C₂H₁₈N₈O₈P₂ in P1̄, no. 2, free holes
functional: HSE06 + SOC
300 K Seebeck coefficient when doped to 1e+18 carriers per cubic centimeter: 662 μV K⁻¹
300 K Seebeck coefficient when doped to 1e+19 carriers per cubic centimeter: 464 μV K⁻¹
300 K Seebeck coefficient when doped to 1e+20 carriers per cubic centimeter: 266 μV K⁻¹
300 K Seebeck coefficient when doped to 1e+21 carriers per cubic centimeter: 82 μV K⁻¹

Li₂BaMg₂Si₂ in R3̄m, no. 166, n-type carriers
functional: HSE06 + SOC
300 K Seebeck coefficient when doped to 1e+18 carriers per cubic centimeter: -48 μV K⁻¹
300 K Seebeck coefficient when doped to 1e+19 carriers per cubic centimeter: -94 μV K⁻¹
300 K Seebeck coefficient when doped to 1e+20 carriers per cubic centimeter: -109 μV K⁻¹
300 K Seebeck coefficient when doped to 1e+21 carriers per cubic centimeter: -28 μV K⁻¹

orthorhombic stannous fluoride, n-type carriers
functional: r2SCAN + SOC
300 K Seebeck coefficient when doped to 1e+18 carriers per cubic centimeter: -560 μV K⁻¹
300 K Seebeck coefficient when doped to 1e+19 carriers per cubic centimeter: -364 μV K⁻¹
300 K Seebeck coefficient when doped to 1e+20 carriers per cubic centimeter: -183 μV K⁻¹
300 K Seebeck coefficient when doped to 1e+21 carriers per cubic centimeter: -64 μV K⁻¹

LaAsO₃ in P2₁/m, no. 11, n-type carriers
functional: HSE06 + SOC
300 K Seebeck coefficient when doped to 1e+18 carriers per cubic centimeter: -543 μV K⁻¹
300 K Seebeck coefficient when doped to 1e+19 carriers per cubic centimeter: -347 μV K⁻¹
300 K Seebeck coefficient when doped to 1e+20 carriers per cubic centimeter: -166 μV K⁻¹
300 K Seebeck coefficient when doped to 1e+21 carriers per cubic centimeter: -55 μV K⁻¹

calcium gallogermanate in C2, no. 5, free holes
functional: HSE06 + SOC
remark: The holes are so heavy that they may hop rather than move in bands, which the calculation assumes
300 K Seebeck coefficient when doped to 1e+18 carriers per cubic centimeter: 746 μV K⁻¹
300 K Seebeck coefficient when doped to 1e+19 carriers per cubic centimeter: 548 μV K⁻¹
300 K Seebeck coefficient when doped to 1e+20 carriers per cubic centimeter: 349 μV K⁻¹
300 K Seebeck coefficient when doped to 1e+21 carriers per cubic centimeter: 144 μV K⁻¹

LaAlTe₂ in Pm, no. 6, free holes
functional: HSE06 + SOC
300 K Seebeck coefficient when doped to 1e+18 carriers per cubic centimeter: 290 μV K⁻¹
300 K Seebeck coefficient when doped to 1e+19 carriers per cubic centimeter: 130 μV K⁻¹
300 K Seebeck coefficient when doped to 1e+20 carriers per cubic centimeter: 56 μV K⁻¹

Sr4HfO6 in R-3c, holes
functional: HSE06 + SOC
remark: The holes are so heavy that they may hop rather than move in bands, which the calculation assumes
300 K Seebeck coefficient when doped to 1e+18 carriers per cubic centimeter: 714 μV K⁻¹
300 K Seebeck coefficient when doped to 1e+19 carriers per cubic centimeter: 516 μV K⁻¹
300 K Seebeck coefficient when doped to 1e+20 carriers per cubic centimeter: 326 μV K⁻¹
300 K Seebeck coefficient when doped to 1e+21 carriers per cubic centimeter: 160 μV K⁻¹

KLi₆TaO₆ in R3̄m, no. 166, n-type carriers
functional: HSE06 + SOC
300 K Seebeck coefficient when doped to 1e+18 carriers per cubic centimeter: -716 μV K⁻¹
300 K Seebeck coefficient when doped to 1e+19 carriers per cubic centimeter: -518 μV K⁻¹
300 K Seebeck coefficient when doped to 1e+20 carriers per cubic centimeter: -322 μV K⁻¹
300 K Seebeck coefficient when doped to 1e+21 carriers per cubic centimeter: -138 μV K⁻¹

CdCN2 in R-3m, electrons
functional: HSE06 + SOC
300 K Seebeck coefficient when doped to 1e+18 carriers per cubic centimeter: -550 μV K⁻¹
300 K Seebeck coefficient when doped to 1e+19 carriers per cubic centimeter: -354 μV K⁻¹
300 K Seebeck coefficient when doped to 1e+20 carriers per cubic centimeter: -172 μV K⁻¹
300 K Seebeck coefficient when doped to 1e+21 carriers per cubic centimeter: -52 μV K⁻¹

CoGeS in P2₁/c, no. 14, free holes
functional: HSE06 + SOC
300 K Seebeck coefficient when doped to 1e+18 carriers per cubic centimeter: 485 μV K⁻¹
300 K Seebeck coefficient when doped to 1e+19 carriers per cubic centimeter: 295 μV K⁻¹
300 K Seebeck coefficient when doped to 1e+20 carriers per cubic centimeter: 136 μV K⁻¹
300 K Seebeck coefficient when doped to 1e+21 carriers per cubic centimeter: 51 μV K⁻¹

CsGa₃ in I4̄m2, no. 119, free holes
functional: r2SCAN + SOC
remark: The undoped crystal's own electrons and holes change the coefficient by 10 μV/K or more up to 10¹⁹ per cm³ at 600 K and up to 10²⁰ at 900 K, and the second set's often at heavier doping and lower temperature too. Those values hang on the gap, and on giving electrons and holes the same relaxation time. r2SCAN usually makes a gap too narrow. HSE06 gives these bands a gap of 0.43 eV
300 K Seebeck coefficient when doped to 1e+18 carriers per cubic centimeter: 538 μV K⁻¹
300 K Seebeck coefficient when doped to 1e+19 carriers per cubic centimeter: 349 μV K⁻¹
300 K Seebeck coefficient when doped to 1e+20 carriers per cubic centimeter: 170 μV K⁻¹
300 K Seebeck coefficient when doped to 1e+21 carriers per cubic centimeter: 49 μV K⁻¹

BaSn2S3 in P21/m, holes
functional: HSE06 + SOC
300 K Seebeck coefficient when doped to 1e+18 carriers per cubic centimeter: 458 μV K⁻¹
300 K Seebeck coefficient when doped to 1e+19 carriers per cubic centimeter: 265 μV K⁻¹
300 K Seebeck coefficient when doped to 1e+20 carriers per cubic centimeter: 101 μV K⁻¹

rubidium calcium bromide in Pnma, no. 62, n-type carriers
functional: r2SCAN + SOC
300 K Seebeck coefficient when doped to 1e+18 carriers per cubic centimeter: -360 μV K⁻¹
300 K Seebeck coefficient when doped to 1e+19 carriers per cubic centimeter: -173 μV K⁻¹
300 K Seebeck coefficient when doped to 1e+20 carriers per cubic centimeter: -69 μV K⁻¹
300 K Seebeck coefficient when doped to 1e+21 carriers per cubic centimeter: -68 μV K⁻¹

Sr2Cu2ZnO2Se2 in I4/mmm, holes
functional: r2SCAN + SOC
remark: The undoped crystal's own electrons and holes change the coefficient by 10 μV/K or more up to 10¹⁸ per cm³ at 900 K, and the second set's often at heavier doping and lower temperature too. Those values hang on the gap, and on giving electrons and holes the same relaxation time. r2SCAN usually makes a gap too narrow. HSE06 gives these bands a gap of 1.86 eV
300 K Seebeck coefficient when doped to 1e+18 carriers per cubic centimeter: 577 μV K⁻¹
300 K Seebeck coefficient when doped to 1e+19 carriers per cubic centimeter: 381 μV K⁻¹
300 K Seebeck coefficient when doped to 1e+20 carriers per cubic centimeter: 203 μV K⁻¹
300 K Seebeck coefficient when doped to 1e+21 carriers per cubic centimeter: 78 μV K⁻¹

W3MoSe4S4 in P-6m2, electrons
functional: r2SCAN + SOC
remark: The undoped crystal's own electrons and holes change the coefficient by 10 μV/K or more up to 10¹⁹ per cm³ at 900 K, and the second set's often at heavier doping and lower temperature too. Those values hang on the gap, and on giving electrons and holes the same relaxation time. r2SCAN usually makes a gap too narrow. HSE06 gives these bands a gap of 0.95 eV
300 K Seebeck coefficient when doped to 1e+18 carriers per cubic centimeter: -503 μV K⁻¹
300 K Seebeck coefficient when doped to 1e+19 carriers per cubic centimeter: -306 μV K⁻¹
300 K Seebeck coefficient when doped to 1e+20 carriers per cubic centimeter: -116 μV K⁻¹
300 K Seebeck coefficient when doped to 1e+21 carriers per cubic centimeter: -41 μV K⁻¹

CaScO(BO₃) in Pnma, no. 62, free holes
functional: r2SCAN + SOC
300 K Seebeck coefficient when doped to 1e+18 carriers per cubic centimeter: 645 μV K⁻¹
300 K Seebeck coefficient when doped to 1e+19 carriers per cubic centimeter: 447 μV K⁻¹
300 K Seebeck coefficient when doped to 1e+20 carriers per cubic centimeter: 255 μV K⁻¹
300 K Seebeck coefficient when doped to 1e+21 carriers per cubic centimeter: 89 μV K⁻¹